{"compound": "Au2CuSn", "space_group": "R3m, no. 160", "method": "PBEsol", "electronic density of states near the Fermi level (within about 0.2 eV) [states/eV per atom]": 0.351, "Fermi velocity averaged over the Fermi surface [10⁵ m/s]": 9.522, "modulus of rigidity (Hill average) [GPa]": 12.10, "E_Hill [GPa]": 35.01, "elastic constant C11 [GPa]": 141.0, "elastic constant C12 [GPa]": 106.8}
{"compound": "dhcp Al", "space_group": "P63/mmc", "method": "r²SCAN", "electronic density of states near the Fermi level (within about 0.2 eV) [states/eV per atom]": 0.362, "Fermi velocity averaged over the Fermi surface [10⁵ m/s]": 13.54}